Computed values

Crystal  Space group  Functional  Remark  Result
Cs2In3  #139  HSE  -  calculated least direct gap 0.18 eV; calculated band gap with spin-orbit coupling 0.17 eV; calculated least direct gap with spin-orbit coupling 0.17 eV
calcium peroxide  #15  GW (G0W0@r²SCAN)  -  calculated least direct gap 6.60 eV; quasiparticle weight at valence top 0.78; quasiparticle weight at conduction bottom 0.81
Sr2CuRuO6  C2/m  HSE  -  calculated least direct gap 1.42 eV
MnPO4  Pnma  HSE  -  calculated least direct gap 2.98 eV
BaBe(AsO4)F  Cc  HSE  -  calculated least direct gap 6.89 eV; calculated band gap with spin-orbit coupling 6.67 eV
YScGe2O7  C2  r²SCAN  -  calculated least direct gap 4.82 eV
Zn2GeSiAs4  #17  HSE  -  calculated least direct gap 1.41 eV; calculated band gap with spin-orbit coupling 1.34 eV; density 4.96 g/cm³; energy above competing phases 1 meV/atom
Cs2Ag(CO3)2  #12  HSE  -  calculated least direct gap 1.82 eV
Si2PS4  #82  HSE  -  calculated least direct gap 3.70 eV; density 1.34 g/cm³
RbLaMo2O8  #126  r²SCAN  -  calculated least direct gap 4.25 eV
SnGe2Te3  #71  HSE  -  calculated least direct gap 0.25 eV; calculated band gap with spin-orbit coupling 0.10 eV; calculated least direct gap with spin-orbit coupling 0.10 eV
Sr2Al2O5  #46  HSE  -  calculated least direct gap 4.70 eV; calculated band gap with spin-orbit coupling 4.70 eV; density 4.61 g/cm³; energy above competing phases 68 meV/atom
C14H20ClN  #4  HSE  -  calculated least direct gap 5.20 eV; calculated band gap with spin-orbit coupling 5.14 eV
V2OF5  #1  HSE  -  calculated least direct gap 2.70 eV
Ba2YCu3O6F  Pmmm  HSE  -  calculated least direct gap 2.62 eV
Ca6TiO8  #225  r²SCAN  -  calculated least direct gap 3.98 eV
C14H18Cl4  P21/c  r²SCAN+rVV10  -  calculated least direct gap 4.66 eV
C9H17NO3  #4  HSE  -  calculated least direct gap 6.56 eV; calculated band gap with spin-orbit coupling 6.55 eV
SrMg2S3  #164  HSE  -  calculated least direct gap 3.98 eV; calculated band gap with spin-orbit coupling 3.53 eV
Li2CdSiO4  Pmn21  r²SCAN  -  calculated least direct gap 3.74 eV
Rb3NaCr2O8  P-3m1  HSE  -  calculated least direct gap 4.54 eV; calculated band gap with spin-orbit coupling 4.54 eV
Cs3PbPu2O9  #8  HSE  -  calculated least direct gap 2.15 eV
beta-K2SO4-type thallium(I) selenate  -  GGA-PBEsol  it relaxed far from the starting structure  calculated least direct gap 3.20 eV
CsNiFeF6  #74  HSE  -  calculated least direct gap 3.52 eV